At the self-consistent phonons (a learned potential corrected by r²SCAN+rVV10, on DFT's structure as the potential relaxed it when warm) level, Tl2ICl in Fm-3m (temperature: 300) shows a lowest static mode wavenumber in the superlattice at room temperature from SCPH using an r2SCAN-corrected machine-learned force field of 11 cm-1, a static frequency of the softest cell-doubling mode at room temperature (SCPH, r2SCAN-corrected potential) of 21 cm-1, a static-limit frequency of the softest q = 0 optical phonon at room temperature from SCPH with a machine-learned force field corrected to r²SCAN of 41 cm-1, a SCPH anharmonicity score at room temperature for the structure relaxed by a machine-learned interatomic potential corrected to r2SCAN-rVV10 of 0.50, a vibrational free energy at room temperature from SCPH with an r2SCAN-corrected potential of -111.1 meV atom⁻¹ and a lattice vibrational entropy at room temperature (SCPH, ML force field corrected to r2SCAN) of 239.6 J/(mol K).